r²SCAN predicts that stannite CdAg₂GeSe₄ has a unit cell volume of 423.2 Å³ and a number of atoms in the cell of 16. DFT-LDA gives MgSnO2 in P4mm a unit cell volume of 67.56 Å³ and a number of atoms in the cell of 4. r²SCAN+D3(BJ)-ATM gives Ba₄P₂ClBr in P2/m a unit cell volume (8 atoms) of 288.6 Å³. r²SCAN predicts that SnAg₁₄Cu in Pmmm has a unit cell volume of 556.2 Å³, a number of atoms in the cell of 32 and a volume per atom of 17.38 Å³. GGA-PBEsol predicts that NiPtS₂ in Pmmm has a unit cell volume (4 atoms) of 66.93 Å³. r²SCAN+D3(BJ) predicts that Sc₂Mg₂S₃Te₂ in P3̄m1 has a unit cell volume (Z = 1) of 231.7 Å³. r²SCAN+rVV10 gives Bi₂Rh in P2₁/c a unit cell volume of 293.6 Å³, a number of formula units Z of 4 and a volume per atom of 24.47 Å³. SOGGA predicts that Al₃Hg₂ZnSc₆ in Cmmm has a unit cell volume (Z = 2) of 465.1 Å³. GGA-PBEsol gives Al₅Ag in P4/mmm a unit cell volume (6 atoms) of 97.26 Å³. PET-MAD-S 1.6+D3(BJ) (machine-learned potential) predicts that BCT-ZnO has a unit cell volume (8 atoms) of 97.44 Å³. PBEsol+D3(BJ) gives ZnSe in P4₂/mnm a unit cell volume (Z = 4) of 182.4 Å³. rVV10 gives BaS2O6 in R3 a unit cell volume (hexagonal axes, 27 atoms) of 530.1 Å³ and a volume per atom of 19.63 Å³.